* Y4SiTeSe2 (P2/m): r2SCAN+rVV10 unscreened plasma frequency 3.78 eV, Fermi-surface rms average of vF 6.43 ×10⁵ m/s, ρ0λ product 23.3 ×10⁻¹⁶ Ω m², minimum plasma energy ħω_p 3.11 eV, max. plasma freq. 4.26 eV, product of bulk resistivity and mean free path (ρ0λ) along the optimal axis 18.9 ×10⁻¹⁶ Ω m²
* ScHf3 (Pmm2): r²SCAN unscreened plasma frequency 3.19 eV, Fermi-surface rms average of vF 3.74 ×10⁵ m/s, ρ0λ product 18.8 ×10⁻¹⁶ Ω m², minimum plasma energy ħω_p 2.44 eV, max. plasma freq. 3.63 eV, product of bulk resistivity and mean free path (ρ0λ) along the optimal axis 14.6 ×10⁻¹⁶ Ω m²
* Hf2FeCu (Fm-3m): r²SCAN unscreened plasma frequency 4.30 eV, Fermi-surface rms average of vF 4.14 ×10⁵ m/s, ρ0λ product 11.8 ×10⁻¹⁶ Ω m², degree of spin polarization of the current 36 %
* TiZn4 (Imma): r²SCAN unscreened plasma frequency 3.72 eV, Fermi-surface rms average of vF 3.77 ×10⁵ m/s, ρ0λ product 15.7 ×10⁻¹⁶ Ω m², minimum plasma energy ħω_p 3.48 eV, max. plasma freq. 4.13 eV, product of bulk resistivity and mean free path (ρ0λ) along the optimal axis 14.4 ×10⁻¹⁶ Ω m²
* Ti2Cu (I4/mmm): r²SCAN unscreened plasma frequency 3.50 eV, Fermi-surface rms average of vF 3.95 ×10⁵ m/s, ρ0λ product 17.1 ×10⁻¹⁶ Ω m², minimum plasma energy ħω_p 3.13 eV, max. plasma freq. 3.67 eV, product of bulk resistivity and mean free path (ρ0λ) along the optimal axis 15.2 ×10⁻¹⁶ Ω m²
* SrPdCu (P-6m2): r²SCAN unscreened plasma frequency 5.03 eV, Fermi-surface rms average of vF 8.20 ×10⁵ m/s, ρ0λ product 16.0 ×10⁻¹⁶ Ω m², minimum plasma energy ħω_p 3.66 eV, max. plasma freq. 5.60 eV, product of bulk resistivity and mean free path (ρ0λ) along the optimal axis 12.6 ×10⁻¹⁶ Ω m²
* Sc8CoAu2 (C2/m): r²SCAN unscreened plasma frequency 1.15 eV, Fermi-surface rms average of vF 1.46 ×10⁵ m/s, ρ0λ product 59.9 ×10⁻¹⁶ Ω m², minimum plasma energy ħω_p 1.02 eV, max. plasma freq. 1.32 eV, product of bulk resistivity and mean free path (ρ0λ) along the optimal axis 49.4 ×10⁻¹⁶ Ω m²
* Y2Pt2Ga3 (C2/m): r²SCAN unscreened plasma frequency 3.94 eV, Fermi-surface rms average of vF 4.49 ×10⁵ m/s, ρ0λ product 16.8 ×10⁻¹⁶ Ω m², minimum plasma energy ħω_p 2.88 eV, max. plasma freq. 4.76 eV, product of bulk resistivity and mean free path (ρ0λ) along the optimal axis 13.2 ×10⁻¹⁶ Ω m²
* ScPd5 (P-62m): r²SCAN unscreened plasma frequency 4.80 eV, Fermi-surface rms average of vF 6.21 ×10⁵ m/s, ρ0λ product 13.8 ×10⁻¹⁶ Ω m², minimum plasma energy ħω_p 4.39 eV, max. plasma freq. 4.99 eV, product of bulk resistivity and mean free path (ρ0λ) along the optimal axis 12.5 ×10⁻¹⁶ Ω m²
* TaMnCoIr (Pmmm): r²SCAN unscreened plasma frequency 4.37 eV, Fermi-surface rms average of vF 4.94 ×10⁵ m/s, ρ0λ product 13.6 ×10⁻¹⁶ Ω m², minimum plasma energy ħω_p 3.66 eV, max. plasma freq. 5.03 eV, product of bulk resistivity and mean free path (ρ0λ) along the optimal axis 10.5 ×10⁻¹⁶ Ω m²
* Pd8AgBi2 (C2/m): r²SCAN unscreened plasma frequency 3.38 eV, Fermi-surface rms average of vF 4.35 ×10⁵ m/s, ρ0λ product 20.2 ×10⁻¹⁶ Ω m², minimum plasma energy ħω_p 3.00 eV, max. plasma freq. 3.66 eV, product of bulk resistivity and mean free path (ρ0λ) along the optimal axis 18.0 ×10⁻¹⁶ Ω m²
* Y5CuGa4 (P4/mmm): r²SCAN unscreened plasma frequency 3.17 eV, Fermi-surface rms average of vF 3.72 ×10⁵ m/s, ρ0λ product 22.7 ×10⁻¹⁶ Ω m², minimum plasma energy ħω_p 2.42 eV, max. plasma freq. 3.48 eV, product of bulk resistivity and mean free path (ρ0λ) along the optimal axis 18.6 ×10⁻¹⁶ Ω m²
* Mg2Hf2Rh3 (R-3m): r²SCAN unscreened plasma frequency 4.10 eV, Fermi-surface rms average of vF 4.71 ×10⁵ m/s, ρ0λ product 14.7 ×10⁻¹⁶ Ω m², minimum plasma energy ħω_p 3.10 eV, max. plasma freq. 4.52 eV, product of bulk resistivity and mean free path (ρ0λ) along the optimal axis 12.5 ×10⁻¹⁶ Ω m²
* Ba5Ga2Sn5 (C2/m): r²SCAN unscreened plasma frequency 2.48 eV, Fermi-surface rms average of vF 4.90 ×10⁵ m/s, ρ0λ product 41.3 ×10⁻¹⁶ Ω m², minimum plasma energy ħω_p 1.25 eV, max. plasma freq. 3.88 eV, product of bulk resistivity and mean free path (ρ0λ) along the optimal axis 18.4 ×10⁻¹⁶ Ω m²
* La8Au2In (C2/m): r²SCAN unscreened plasma frequency 2.00 eV, Fermi-surface rms average of vF 2.17 ×10⁵ m/s, ρ0λ product 29.0 ×10⁻¹⁶ Ω m², minimum plasma energy ħω_p 1.72 eV, max. plasma freq. 2.18 eV, product of bulk resistivity and mean free path (ρ0λ) along the optimal axis 25.5 ×10⁻¹⁶ Ω m²
* La2Ni4RhSi3 (P-4m2): r²SCAN unscreened plasma frequency 3.79 eV, Fermi-surface rms average of vF 3.35 ×10⁵ m/s, ρ0λ product 12.3 ×10⁻¹⁶ Ω m², minimum plasma energy ħω_p 2.13 eV, max. plasma freq. 4.39 eV, product of bulk resistivity and mean free path (ρ0λ) along the optimal axis 9.29 ×10⁻¹⁶ Ω m²